First-principles data

DFT (r2SCAN) run on MnPa2Se6 (P2_1/c) finished: net moment = 0.56 μB/atom